Task: estimate the r²SCAN result for Ta3V8Pt (R3m).
Answer: N_5d(EF) of Ta in states/(eV·Ta atom) 0.76, N_3d(EF) of V in states/(eV·V atom) 0.85 and N_5d(EF) of Pt in states/(eV·Pt atom) 0.61

Task: estimate the r2SCAN+rVV10 result for K2NaAs2 (C2/c).
Answer: computed bandgap 0.0 eV

Task: estimate the PBEsol+DMFT result for ZrFeP (Pnma).
Answer: max. long-lived d moment (PM state) 0.334 Bohr magnetons, largest instantaneous d-electron local moment 1.739 Bohr magnetons and effective mass enhancement 1.350

Task: estimate the r²SCAN result for the BaMoO4 (100) surface (I4_1/amd) (O termination above BaMoO2, from the bulk band edges).
Answer: surface electron affinity χ 3.3 eV